## Ba4SiP4 [P42/nmc]
r²SCAN+rVV10 results
E_f: -1.18 eV per atom

## C5H8IN3 [P21/c]
r²SCAN+rVV10 results
energy offset between the first and second valence bands: 0.00 eV

## IrZn [C2/m]
r²SCAN results
E_f: -0.24 eV per atom

## C6H5BrN2O [P21/c]
r²SCAN+rVV10 results
Pugh's ratio B/G: 3.50
longitudinal wave speed c_L: 3.02 km/s
transverse speed of sound: 1.37 km/s
mean acoustic wave velocity: 1.55 km/s
Debye temperature T_D: 206 K
glass limit of κ_lat: 0.64 W m-1 K-1

## R-3m RbNdS2(10-11) on I4/m Ga2Te5(101), fit 2
r²SCAN+rVV10 with HSE06 band edges results
remark: 4f levels left out
VBO (film relative to the substrate): -1.03 eV
CBO (film relative to the substrate): 0.548 eV

## PuTe [Fm-3m]
r²SCAN+rVV10 results
Pu 6d orbital occupancy per atom: 2.2
Pu 5f orbital occupancy per atom: 5.6
centroid of the occupied Pu 5f PDOS (E_F = 0): -0.85 eV
Te 5s orbital occupancy per atom: 1.5
centroid of the occupied Te 5s PDOS (E_F = 0): -12.04 eV
Te 5p orbital occupancy per atom: 4.1

## Cs2GeTe3O12 [R-3m], (01-15) surface
r²SCAN results
remark: may be polar
surface energy γ: 1.05 J/m^2

## Ta3Ru4Ga [P4/mmm]
r²SCAN results
interband ε_2 at 0.5 eV: 30
interband ε_2 at 0.75 eV: 24
interband ε_2 at 1 eV: 18
interband ε_2 at 1.25 eV: 17
interband ε_2 at 1.5 eV: 25
interband ε_2 at 2 eV: 24

## La2CdCoO6 [R-3]
r²SCAN+U results
average partial charge on lanthanum by Bader partitioning: 2.15 e
average partial charge on cadmium by Bader partitioning: 1.30 e
average partial charge on cobalt by Bader partitioning: 1.68 e
average partial charge on oxygen by Bader partitioning: -1.21 e

## Th3Ge2 [P4/mbm]
r²SCAN results
Ge 4p orbital occupancy per atom: 2.7
centroid of the occupied Ge 4p PDOS (E_F = 0): -2.27 eV

## WCo2Ni [I4/mmm]
r²SCAN results
N(E_F) including spin-orbit coupling: 0.70 per eV per atom
cohesive energy with SOC: 5.25 eV per atom

## MgMn2O8 [P-3m1], sheet, 1 layer
rVV10 results
energy of cleavage: 0.33 J/m^2